formula & symmetry & functional & long-wavelength limit of the optical refractive index n∞ & optical dielectric constant & refractive index at 589 nm & Δn (long-wavelength limit) & Δn(589 nm) & Abbe number \\
\hline
B3N3H3Br3 & Pnma & r2SCAN+rVV10 shifted to the HSE06 gap & 1.72 & 2.96 & 1.75 & 0.137 & 0.146 & 40 \\
α-Gd2Si2O7 & - & r2SCAN shifted to the HSE06 gap & 1.77 & 3.12 & 1.78 & 0.027 & 0.027 & 71 \\